Simulation summary

NaNbN2 [R-3m], mobile holes (h⁺) | HSE06+SOC | thermopower S with 1e+18 carriers/cm³ at 900 K: 704 μV K⁻¹ | thermopower S with 1e+19 carriers/cm³ at 900 K: 506 μV K⁻¹ | thermopower S with 1e+20 carriers/cm³ at 900 K: 314 μV K⁻¹ | thermopower S with 1e+21 carriers/cm³ at 900 K: 156 μV K⁻¹
santite (KB5O6(OH)4·2H2O), electrons in the conduction band | HSE06+SOC | thermopower S with 1e+18 carriers/cm³ at 900 K: -570 μV K⁻¹ | thermopower S with 1e+19 carriers/cm³ at 900 K: -372 μV K⁻¹ | thermopower S with 1e+20 carriers/cm³ at 900 K: -185 μV K⁻¹